crystal; space group; system; theory; remark; result
In2SiF6; Fmmm; -; r²SCAN+rVV10; -; "vibrational free energy (50 K) 54 meV/atom; vibrational free energy (100 K) 50 meV/atom; vibrational free energy (200 K) 32 meV/atom; vibrational free energy (298 K) 6 meV/atom; vibrational free energy (600 K) -111 meV/atom; vibrational free energy (1000 K) -323 meV/atom"
HfRu(110) (Pm3̄m) deposited on lanthanum hafnate (110) (Fd3̄m); -; -; r²SCAN+rVV10; this method failed a lab check: work of separation; work of separation 1.23 J/m²
AgIn₄AlTe₈; P4̄2m; -; r²SCAN+rVV10 shifted to the HSE06 gap; -; "computed onset above band gap 0.08 eV; onset of direct absorption at 10 per μm 2.35 eV; direct absorption at 589 nm 8.6 per μm; efficiency of an ideal solar cell 0.5 μm thick by direct absorption 30.2 %"
KBa₂Ga₂F₁₁; I4/mmm; -; HSE06; -; computed band gap 8.7 eV
ZnPt₂O₆; P3̄1m; -; r2SCAN; -; "nearest neighbours (Pt–O) 1.98 Å; nearest neighbours (Zn–O) 2.11 Å"
Li₂Pb₃PaS₆; C2/m; -; r2SCAN; -; "mean Bader basin volume (Li) 4.3 Å³; mean Bader basin volume (Pb) 24.2 Å³; mean Bader basin volume (Pa) 20.3 Å³; mean Bader basin volume (S) 31.2 Å³"
Zn₂SnSe₄; I4̄2m; at 600 K; r²SCAN+rVV10; -; "lattice thermal conductivity 2.6 W/(m K); isotopically pure lattice thermal conductivity 2.7 W/(m K); lattice thermal conductivity in 100 nm grains 1.8 W/(m K); lattice thermal diffusivity 1.6 mm²/s; isochoric heat capacity 1.62 MJ/(m³ K); heat capacity weighted anharmonic linewidth percent of frequency 2.3"
SrCd₄Ge₃; P4/mmm; -; MACE-MPA-0 (machine-learned potential); -; formation energy -0.2 eV per atom
Sc₄Rh₂CoPd; R3̄m; neutral antisite Co on the Pd sublattice, 32-atom cell, from the pure elements; PBEsol; -; formation energy 1.1 eV
MgTiCl₆; R3̄; -; r2SCAN; -; formation energy -1.9 eV per atom
Rb₂LiAuH₆; I4/mmm; -; r2SCAN; -; volume 16 Å³ per atom
a-Zr₀.₇₅Ba₀.₂₅Ox; -; -; r²SCAN+rVV10; a learned potential made the glass; "harmonic heat capacity (100 K) 0.181 J/(g K); harmonic heat capacity (150 K) 0.267 J/(g K); harmonic heat capacity (200 K) 0.333 J/(g K); harmonic heat capacity (250 K) 0.379 J/(g K); harmonic heat capacity (300 K) 0.413 J/(g K); harmonic heat capacity (400 K) 0.454 J/(g K)"
Ag3RuI2Cl6; C2/m; -; r²SCAN+rVV10; -; "quadrupole coupling size (I) 540 MHz; highest NQR line (I) 147 MHz"
ordered In₀.₀₆₂₅Ga₀.₈₇₅Al₀.₀₆₂₅; Amm2; -; r2SCAN; -; "quadrupole coupling size (Al) 1.94 MHz; highest NQR line (Al) 0.573 MHz"
Al3InSe4; Pm-3m; -; HSE06; -; computed band gap 0.0 eV
Rb₆Cu₃MnTa₂Se₄S₈; Fddd; neutral Cu monovacancy, Cu-rich; r2SCAN; -; formation energy 1.7 eV
NiCoS₄; P2/m; -; r²SCAN+rVV10; -; net magnetic moment 0.0 μB per atom
SnGe3; R3m; -; r2SCAN; -; density of states within about 0.2 eV of the Fermi level 0.038 states/eV per atom
germanium/Zn₀.₆₈₇₅Cd₀.₃₁₂₅S₀.₈₇₅Te₀.₁₂₅ heterojunction, coherently strained to (110)-oriented Ge; -; -; HSE06 + SOC; this method failed a lab check: barrier for electrons; electron barrier from the first layer into the second -0.122 eV
Sc₄Al₃; P6/mmm; -; r2SCAN; -; "states at the Fermi level per eV per atom of its element (Sc 3d) 1.36; states at the Fermi level per eV per atom of its element (Al 3p) 0.40"
Sr₂Al₃O₆; I4̄3m; -; HSE06; -; net magnetic moment 0.0 μB per atom
tungsten disulfide/MgPSe₃ van der Waals heterostructure; -; -; r²SCAN+rVV10 with HSE06 band edges; this method failed a lab check: barrier for holes; hole barrier from the lower sheet into the upper -0.753 eV
Zr₈N₅; R3̄m; -; the RPA on formation and cohesion (on r²SCAN's orbitals); -; cohesive energy by the RPA 6.94 eV per atom
K₂UMoO₆; I4/mmm; -; r²SCAN+U; -; "electron density of states mass 5.1 m_e; effective density of conduction states at 300 K 2.9e+20 per cm³; distance to the next conduction band of its spin 0.11 eV; hole mass 4.2 m_e; hole density of states mass 5.2 m_e; effective density of valence states at 300 K 2.9e+20 per cm³"
La₂TiPt₃Ge₄; P4̄m2; -; r2SCAN; -; resistivity times mean free path along worst axis 100 ×10⁻¹⁶ Ω m²
1L molybdenum disulfide/Ta₂Se interface; -; -; r²SCAN+rVV10; -; "unrelaxed work of separation 0.361 J/m²; spacing 3.27 Å; work function of the contact 3.75 eV; change of vacuum level on adding the sheet 0.638 eV"
Zr₅Pb₃As; P6₃/mcm; -; r2SCAN; -; "reflectance (450 nm) 44 %; reflectance (550 nm) 47 %; reflectance (633 nm) 52 %; reflectance (650 nm) 53 %"
LaCoC; P42/mmc; double counting: fixed, bands: pbesol, kelvin: 600; PBEsol+DMFT at 600 K with a fixed double counting; -; magnetic ions' share of the states at the poorer edge of the gap by DMFT, taken as 0 if there is no gap or a wide band sets it 0.00 %
Zr4BTe4; C2/m; -; r2SCAN; -; states at the Fermi level 0.28 per eV per atom
Pa3NpN7; Cmcm; -; r2SCAN; -; "effective density of valence states at 300 K 9.5e+20 per cm³; distance to the next valence band of its spin 0.00 eV; distance to the valence top of the other spin 0.15 eV"
Li₂CeMnO₄; I4̄m2; -; r²SCAN+U; -; net magnetic moment 0.0 μB per atom
ordered Mg₀.₅Zn₀.₅Se₀.₇₅Te₀.₂₅; R3m; -; mTASK; -; mean electron effective mass 0.24 electron masses